Simulation summary

YSrSb (space group I4/mmm, No. 139) by r2SCAN+rVV10 => total spin moment 0.8 μB per formula unit